formula, space group, theory, remark, result
C₆H₇Cl₂N, "P1̄, no. 2", r²SCAN+rVV10, -, cell volume 333.8 Å³; number of formula units Z 2; volume per atom 10.43 Å³
Mn₂Ge₂STe₃, "R3m, no. 160", r2SCAN, not the ground state, "cell volume (hexagonal axes, 24 atoms) 580.6 Å³; volume per atom 24.19 Å³"
Y₃Cu₄SiGe₃, "Imm2, no. 44", r2SCAN, -, volume of the unit cell (Z = 2) 381.4 Å³
Cd₂CoF₆, "P4₂/mnm, no. 136", r²SCAN+U, -, cell volume (18 atoms) 251.6 Å³; volume per atom 13.98 Å³
Zr4BN2, Cmcm, r2SCAN, -, unit-cell volume 399.3 Å³; number of atoms in the cell 28; volume per atom 14.26 Å³
MnNi₂, "Cmmm, no. 65", r2SCAN, -, unit cell volume 138.0 Å³; number of atoms in the cell 12
InAl₄As₅, "I4̄m2, no. 119", r²SCAN+rVV10, -, unit cell volume 474.2 Å³; number of formula units Z 2
LaCu₂In₅, "Immm, no. 71", r2SCAN, -, cell volume 357.3 Å³; number of atoms in the cell 16